Calculated properties

At the PBEsol+DMFT level, BaRh2Sn [R-3m] shows a largest paramagnetic-state d-shell local moment at long times of 0.087 μB, a largest equal-time local magnetic moment of any d shell of 1.104 μB and a quasiparticle mass renormalisation of 1.158.

At the PBEsol+DMFT level, Fe3Co4Pd3 [P3m1] shows a largest paramagnetic-state d-shell local moment at long times of 2.373 μB and a largest equal-time local magnetic moment of any d shell of 2.691 μB.

At the PBEsol+DMFT level, Hf6VCrMn8 [I4/mmm] shows a largest paramagnetic-state d-shell local moment at long times of 0.453 μB, a largest equal-time local magnetic moment of any d shell of 2.088 μB and a quasiparticle mass renormalisation of 1.447.

According to PBEsol+DMFT, HfNb2WC4 [R3m] has a largest paramagnetic-state d-shell local moment at long times of 0.052 μB, a largest equal-time local magnetic moment of any d shell of 1.653 μB and a quasiparticle mass renormalisation of 1.032.

According to PBEsol+DMFT, Ti2SiPTe2 [P-4m2] (on the lattice of Hf2SiPTe2) has a largest paramagnetic-state d-shell local moment at long times of 0.097 μB, a largest equal-time local magnetic moment of any d shell of 1.601 μB and a quasiparticle mass renormalisation of 1.129.

According to PBEsol+DMFT, LiMgLa2Ru2Si4 [C222] (+1.5% biaxial strain in the (001) plane) has a largest paramagnetic-state d-shell local moment at long times of 0.187 μB, a largest equal-time local magnetic moment of any d shell of 1.483 μB and a quasiparticle mass renormalisation of 1.111.

According to PBEsol+DMFT, the (11-20) surface of Mn2AuN [R-3m] (5.7 Å film) has a largest paramagnetic-state d-shell local moment at long times of 3.608 μB and a largest equal-time local magnetic moment of any d shell of 3.780 μB.

At the PBEsol+DMFT level, MnCu14Al [P4/mmm] shows a largest paramagnetic-state d-shell local moment at long times of 3.523 μB and a largest equal-time local magnetic moment of any d shell of 3.651 μB.

According to PBEsol+DMFT, Mn7Fe [Fm-3m] has a largest paramagnetic-state d-shell local moment at long times of 0.567 μB, a largest equal-time local magnetic moment of any d shell of 2.090 μB and a quasiparticle mass renormalisation of 1.726.

According to PBEsol+DMFT, RuNi8 [I4/mmm] has a largest paramagnetic-state d-shell local moment at long times of 0.484 μB and a largest equal-time local magnetic moment of any d shell of 1.595 μB.

At the PBEsol+DMFT level, SrPbHfNbO6 [P4/nmm] (on the lattice of BaPbHfNbO6) shows a largest paramagnetic-state d-shell local moment at long times of 0.420 μB, a largest equal-time local magnetic moment of any d shell of 1.482 μB and a quasiparticle mass renormalisation of 1.402.

At the PBEsol+DMFT level, Ni2GeO4 [Fd-3m] shows a largest paramagnetic-state d-shell local moment at long times of 1.871 μB and a largest equal-time local magnetic moment of any d shell of 1.906 μB.